Formula & Space group & Functional & Fröhlich scattering fraction for electrons in the impurity-free crystal at 900 K [%] & Thermoelectric power factor (PF) anisotropy ratio, best/worst axis, with electron doping optimised for the best axis (AMSET, T = 900 K) & Maximum n-type power factor along the best axis at 900 K (AMSET) [μW/(cm K²)] & σ (AMSET, n$_{e}$ = 10¹⁹ cm⁻³, T = 900 K) [S/cm] & μ$_{n}$ from AMSET at 900 K and 10¹⁹ electrons/cm³ [cm² V⁻¹ s⁻¹] \\
\hline
tetragonal PbBe$_{2}$GeAs$_{4}$ & I$\bar{4}$ & AMSET without the carriers' screening of phonons (r2SCAN's bands fitted to HSE06's, with spin-orbit coupling) & 98 & 5.0 & 42.2 & 219 & 118 \\